DFT results

LaCuAuGe2 in I-4m2 | DFT-r2SCAN | energy of formation: -0.6 eV per atom
Ag2HgGeTe2Se2 in Fmm2 | r2SCAN+rVV10 | mean Bader basin volume (Ag): 24.1 Å³ | mean Bader basin volume (Hg): 28.9 Å³ | mean Bader basin volume (Ge): 18.6 Å³ | mean Bader basin volume (Te): 37.0 Å³ | mean Bader basin volume (Se): 30.6 Å³
ZnTe in F-43m, Nb substituting for Zn, 1 in 16 | r2SCAN+D3(BJ) | calculated widest gap near the Fermi level: 1.078 eV | calculated gap between filled and empty levels: 0.000 eV [experiment: undoped ZnTe (F-43m): band gap = 2.26 eV (298 K)]
Cu2ZnSiSeS3 in Cm | DFT-r2SCAN | band gap's slope at 300 K (by thermal expansion): -0.12 meV/K | band gap's zero point shift (by thermal expansion): -31 meV | band gap's shift at 300 K (by thermal expansion): -51 meV